DFT results

PBEsol+DMFT predicts that the W-Rh compound WRh5 [P-62m, No. 189] has a Sommerfeld constant of 17.322 mJ/(mol K²).